Computed values

tungsten dioxide (Fm3̄m, no. 225), temperature: 300, mass of: O, mass: 4.0 by Boltzmann equation in r2SCAN+U, with O's mass set to 4 (remark: without scattering by spins) → orientation-averaged phonon thermal conductivity at 300 K from the Boltzmann transport equation using r²SCAN+U and a modified mass for one element 102.53 W/(m K), phonon thermal conductivity κ_ph in the best heat-conducting direction at 300 K with the mass of one atomic species altered (Boltzmann transport, r2SCAN with a Hubbard U correction) 102.53 W/(m K), r2SCAN+U BTE phonon thermal conductivity κ_ph in the direction of poorest heat conduction at 300 K, with one element's atomic mass changed 102.53 W/(m K), lattice thermal conductivity anisotropy ratio κ_max/κ_min at 300 K (BTE, r2SCAN+U, one element's mass changed) 1.00, directionally averaged lattice thermal conductivity of the isotopically pure crystal at 300 K from the Boltzmann transport equation using r²SCAN+U, with an altered atomic mass for one element 114.20 W/(m K), κ_lat(300 K) along the a axis from the BTE with r2SCAN+U force constants and mass substitution on one element 102.53 W/(m K)